DFT results

Within r2SCAN, Sr2AuGa2 in C2/m is found to have a shear modulus of elasticity of 17.2 GPa, a Young's modulus (Y) of 45.1 GPa, a Poisson's ratio of 0.31, a ρ$_{calc}$ of 6.15 g/cm^3, a bulk modulus under hydrostatic loading of 36.8 GPa and a universal elastic anisotropy (A$_U$) of 1.4. Ca2Pd3Si5 in Ibam was studied in r2SCAN, where its shear modulus of elasticity equals 45.0 GPa, its Young's modulus (Y) equals 119 GPa, its Poisson's ratio equals 0.33, its ρ$_{calc}$ equals 5.20 g/cm^3, its bulk modulus under hydrostatic loading equals 113 GPa and its universal elastic anisotropy (A$_U$) equals 0.58. Within r2SCAN, tetragonal NiRh$_9$Ir$_2$ in P4/mmm, #123 is found to have a shear modulus of elasticity of 161 GPa, a Young's modulus (Y) of 407 GPa, a Poisson's ratio of 0.26, a ρ$_{calc}$ of 13.9 g/cm^3, a bulk modulus under hydrostatic loading of 287 GPa and a universal elastic anisotropy (A$_U$) of 0.26. Within r2SCAN, A15 V3Au in Pm-3n is found to have a shear modulus of elasticity of 81 GPa. monoclinic C$_{12}$H$_{14}$Cl$_2$ in P2$_1$/c, #14 was studied in r2SCAN+rVV10, where its shear modulus of elasticity equals 7.3 GPa, its Young's modulus (Y) equals 18.3 GPa, its Poisson's ratio equals 0.26, its ρ$_{calc}$ equals 1.49 g/cm^3, its bulk modulus under hydrostatic loading equals 12.3 GPa and its universal elastic anisotropy (A$_U$) equals 3.3. Within r2SCAN, LiBrO4·H2O in C2/c is found to have a shear modulus of elasticity of 17.2 GPa, a Young's modulus (Y) of 42.9 GPa, a Poisson's ratio of 0.24, a ρ$_{calc}$ of 2.86 g/cm^3, a bulk modulus under hydrostatic loading of 27.4 GPa and a universal elastic anisotropy (A$_U$) of 0.15. Within r2SCAN, tetragonal CoRhGe in P4/nmm, #129 is found to have a shear modulus of elasticity of 53.6 GPa, a Young's modulus (Y) of 147 GPa, a Poisson's ratio of 0.38, a ρ$_{calc}$ of 9.77 g/cm^3, a bulk modulus under hydrostatic loading of 197 GPa and a universal elastic anisotropy (A$_U$) of 4.0. GaAl4P5 in Imm2 was studied in r2SCAN+rVV10, where its shear modulus of elasticity equals 52 GPa and its Young's modulus (Y) equals 132 GPa. hexagonal Zr$_6$SiBi$_2$ in P$\bar{6}$2m, #189 was studied in r2SCAN, where its shear modulus of elasticity equals 57.6 GPa, its Young's modulus (Y) equals 147 GPa, its Poisson's ratio equals 0.28, its ρ$_{calc}$ equals 8.14 g/cm^3, its bulk modulus under hydrostatic loading equals 112 GPa and its universal elastic anisotropy (A$_U$) equals 0.09. Within r2SCAN+rVV10, monoclinic SrY$_2$ThTe$_6$ in C2/m, #12 is found to have a shear modulus of elasticity of 15 GPa and a Young's modulus (Y) of 38 GPa. monoclinic ordered Sr$_{0.5}$Ca$_{0.5}$N in C2/m, #12 was studied in r2SCAN, where its shear modulus of elasticity equals 33.5 GPa, its Young's modulus (Y) equals 83.5 GPa, its Poisson's ratio equals 0.25, its ρ$_{calc}$ equals 3.25 g/cm^3, its bulk modulus under hydrostatic loading equals 53.3 GPa and its universal elastic anisotropy (A$_U$) equals 0.39. triclinic K$_4$UO$_5$ in P$\bar{1}$, #2 was studied in r2SCAN, where its shear modulus of elasticity equals 23.9 GPa, its Young's modulus (Y) equals 60.5 GPa, its Poisson's ratio equals 0.27, its ρ$_{calc}$ equals 4.39 g/cm^3, its bulk modulus under hydrostatic loading equals 43.0 GPa and its universal elastic anisotropy (A$_U$) equals 0.60. triclinic BaGeB$_2$S$_6$ in P1, #1 was studied in r2SCAN, where its shear modulus of elasticity equals 29.4 GPa, its Young's modulus (Y) equals 73.3 GPa, its Poisson's ratio equals 0.25, its ρ$_{calc}$ equals 3.54 g/cm^3, its bulk modulus under hydrostatic loading equals 47.6 GPa and its universal elastic anisotropy (A$_U$) equals 1.3. Within r2SCAN, MgRuAl4 in Pmma is found to have a shear modulus of elasticity of 65.7 GPa, a Young's modulus (Y) of 162 GPa, a Poisson's ratio of 0.23, a ρ$_{calc}$ of 3.96 g/cm^3, a bulk modulus under hydrostatic loading of 96.8 GPa and a universal elastic anisotropy (A$_U$) of 0.42. Within r2SCAN, SmCu2Si2 (samarium copper silicide) in I4/mmm, No. 139 is found to have a shear modulus of elasticity of 80.7 GPa, a Young's modulus (Y) of 199 GPa, a Poisson's ratio of 0.23, a ρ$_{calc}$ of 6.92 g/cm^3, a bulk modulus under hydrostatic loading of 123 GPa and a universal elastic anisotropy (A$_U$) of 0.16. orthorhombic BaAgGe in Imm2, #44 was studied in r2SCAN, where its shear modulus of elasticity equals 23.2 GPa, its Young's modulus (Y) equals 59.3 GPa, its Poisson's ratio equals 0.28, its ρ$_{calc}$ equals 6.64 g/cm^3, its bulk modulus under hydrostatic loading equals 43.7 GPa and its universal elastic anisotropy (A$_U$) equals 0.54.